Simulation summary

Task: estimate the r2SCAN result for Cd₂Cl₇Na₃ (#36).
Answer: E_hull 21 meV per atom, energy of cohesion 2.93 eV atom⁻¹ and calculated density 3.13 g/cm³

Q: What does r²SCAN+U give for CaCrFeLaO₆ (#7)?
A: The E_hull is 30 meV per atom and the calculated density is 5.59 g/cm³.

Q: What does r2SCAN give for Cr₂Na₂S₆Sn (#12)?
A: The E_hull is 0.0 meV per atom, the energy of cohesion is 3.82 eV atom⁻¹, the calculated density is 3.42 g/cm³ and the SOC-corrected formation energy is -1.076 eV atom⁻¹.

Q: What does r²SCAN+U give for Ba4Fe2PtO10 (Cmce)?
A: The E_hull is 0.0 meV per atom, the calculated density is 6.77 g/cm³ and the SOC-corrected formation energy is -2.216 eV atom⁻¹.

Task: estimate the r²SCAN+U result for CoO₆Pb₂Pu (#12).
Answer: E_hull 155 meV per atom and calculated density 9.64 g/cm³

Task: estimate the r²SCAN+rVV10 result for C₃₄H₂₀ (#5).
Answer: E_hull 336 meV per atom, energy of cohesion 5.50 eV atom⁻¹ and calculated density 1.22 g/cm³

Task: estimate the r²SCAN+rVV10 result for PoSe₂Y₂ (#71).
Answer: E_hull 24 meV per atom, energy of cohesion 5.20 eV atom⁻¹, calculated density 5.55 g/cm³ and SOC-corrected formation energy -1.848 eV atom⁻¹

Task: estimate the r²SCAN+U result for CKMnO₇P (#4).
Answer: E_hull 0.0 meV per atom and calculated density 2.92 g/cm³